Task: estimate the rev-vdW-DF2 result for Te4BiAs3Cl4 (space group Cm) (remark: doubtful: it includes the strain energy of another functional's geometry).
Answer: enthalpy of mixing ΔH_mix from the P63mc end members TeAsCl and TeBiCl 13.09 meV/atom

Q: What does r2SCAN give for Na3Ti2O2(PO4)2F (space group Fmm2)?
A: The closest P–O contact distance is 1.54 Å, the closest Ti–O contact distance is 1.69 Å, the closest Ti–F contact distance is 2.11 Å, the closest Na–F contact distance is 2.31 Å and the closest Na–O contact distance is 2.44 Å.